First-principles data

r2SCAN with HSE06 band edges gives a H(i) center in hexagonal Ga(IO3)3 in P6_3 an ε(+/-) − E_v of 3.25 eV and an E_c − ε(+/-) of 1.65 eV.
HSE06 hybrid DFT predicts that an Os(Si) center in amorphous O66.67Si33.33 (mean over sites) (remark: this method failed its lab check; a learned potential made the glass; HSE06 spreads holes too much in silica) has an ε(-/2-) − E_v of 7.07 eV and an E_c − ε(-/2-) of 0.42 eV.
DD-RSH-CAM predicts that Se vacancy in Cu2AlBSe4 in I-4 has an ε(2+/0) − E_v of 1.00 eV, an E_c − ε(2+/0) of 2.09 eV, an ε(0/-) − E_v of 1.55 eV, an E_c − ε(0/-) of 1.54 eV, an ε(-/2-) − E_v of 2.30 eV and an E_c − ε(-/2-) of 0.79 eV.
HSE06 hybrid DFT predicts that a K(Ba) center in monoclinic BaCa5Te6 in C2/m has an ε(0/-) − E_v of 0.05 eV and an E_c − ε(0/-) of 2.21 eV.
DD-RSH-CAM gives interstitial O in Ag2CdO4 in I41/a an ε(+/0) − E_v of 1.28 eV and an E_c − ε(+/0) of 1.29 eV.
HSE06 hybrid DFT predicts that Ga vacancy in Ga2TeS2 in Cc (site 4a at 0 0.07 0) (remark: further charges may be stable) has an ε(+/0) − E_v of 0.65 eV, an E_c − ε(+/0) of 1.88 eV, an ε(0/-) − E_v of 0.98 eV, an E_c − ε(0/-) of 1.55 eV, an ε(-/2-) − E_v of 1.66 eV and an E_c − ε(-/2-) of 0.87 eV.
HSE06 hybrid DFT predicts that interstitial H in CuAl3P2Se2 in P-4m2 has an ε(+/-) − E_v of 0.75 eV and an E_c − ε(+/-) of 1.15 eV.
HSE06 hybrid DFT gives the Ca(Ga)–V(Ga) complex in α-GaN (remark: Ca_Ga–v_Ga(-4) may not be converged; Ca_Ga–v_Ga can rearrange into a lower defect) an ε(3-/4-) − E_v of 2.76 eV and an E_c − ε(3-/4-) of 0.44 eV.
r2SCAN with HSE06 band edges predicts that a Ge(Sb) center in half-Heusler HfCoSb has an ε(0/-) − E_v of 0.03 eV and an E_c − ε(0/-) of 1.45 eV.
HSE06 hybrid DFT gives a Sb(Ge) center in chalcopyrite MgGeAs2 an ε(+/0) − E_v of 1.39 eV and an E_c − ε(+/0) of 0.14 eV.
DD-RSH-CAM gives a H(i) center in rhombohedral ordered CdSe0.2S0.8 in R3m an ε(+/0) − E_v of 2.20 eV, an E_c − ε(+/0) of 0.02 eV, an ε(0/-) − E_v of 2.22 eV and an E_c − ε(0/-) of 0.00 eV.
DD-RSH-CAM predicts that a Si(Ga) center in rhombohedral ordered Ga0.8Al0.2Sb in R3m (site 3a at 0 0 0.6) has an ε(+/0) − E_v of 1.07 eV and an E_c − ε(+/0) of 0.00 eV.
r2SCAN+rVV10 with HSE06 band edges gives a V(Se) center in tetragonal ordered Cd0.5Zn0.5Se in I-42d (remark: further charges may be stable) an ε(2+/0) − E_v of 0.92 eV and an E_c − ε(2+/0) of 0.98 eV.
HSE06 hybrid DFT predicts that Mg on In's site next to P on In's site in zinc-blende InP in F-43m has an ε(+/0) − E_v of 1.22 eV, an E_c − ε(+/0) of 0.13 eV, an ε(0/-) − E_v of 1.30 eV and an E_c − ε(0/-) of 0.05 eV.
HSE06 hybrid DFT predicts that a Li(Hg) center in tetragonal AgCuHgSiS4 in I-4 has an ε(0/-) − E_v of 0.06 eV and an E_c − ε(0/-) of 1.40 eV.
HSE06 hybrid DFT gives a H(i) center in triclinic Rb2Sb2Se3S in P1 an ε(+/-) − E_v of 1.35 eV and an E_c − ε(+/-) of 0.79 eV.
HSE06 hybrid DFT predicts that interstitial H in SbP5O14 in Pnma has an ε(+/-) − E_v of 3.83 eV and an E_c − ε(+/-) of 2.49 eV.
DD-RSH-CAM predicts that a N(O) center in triclinic NaCa2Si3O8(OH) in P-1 (site 2i at 0.23 0.59 0.6) has an ε(0/-) − E_v of 4.80 eV and an E_c − ε(0/-) of 4.47 eV.
HSE06 hybrid DFT gives an Os(Mg) center in amorphous Al28.57Mg14.29O57.14 (mean over sites) (remark: this method failed its lab check; a learned potential made the glass) an ε(3+/2+) − E_v of 0.96 eV, an E_c − ε(3+/2+) of 4.22 eV, an ε(2+/+) − E_v of 2.10 eV, an E_c − ε(2+/+) of 3.08 eV, an ε(+/0) − E_v of 3.30 eV and an E_c − ε(+/0) of 1.88 eV.
r2SCAN+rVV10 with HSE06 band edges predicts that a Sb(Te) center in orthorhombic ZrGeTe4 in Cmc2_1 (site 4a at 0 0.48 0.47) has an ε(0/-) − E_v of 0.07 eV and an E_c − ε(0/-) of 0.68 eV.
DD-RSH-CAM predicts that a V(O) center in α-ZnSO4 (site 8d at 0.12 0.07 0.33) (remark: further charges may be stable; By its imaginary polar vibration the perfect crystal would distort at 0 K, and these numbers are for the undistorted form) has an ε(2+/0) − E_v of 3.99 eV and an E_c − ε(2+/0) of 4.90 eV.
HSE06 hybrid DFT gives a La(Ba) center in rhombohedral Ba2NH in R-3m (remark: further charges may be stable) an ε(+/0) − E_v of 1.98 eV and an E_c − ε(+/0) of 0.00 eV.
HSE06 hybrid DFT gives O vacancy in Li3Zn2SbO6 in C2/m (site 4i at 0.26 0 0.73) (remark: further charges may be stable) an ε(2+/0) − E_v of 2.30 eV and an E_c − ε(2+/0) of 2.25 eV.
DD-RSH-CAM predicts that a H(i) center in tetragonal BaTiO3 (remark: By its imaginary polar vibration the perfect crystal would distort at 0 K, and these numbers are for the undistorted form) has an ε(+/0) − E_v of 3.44 eV.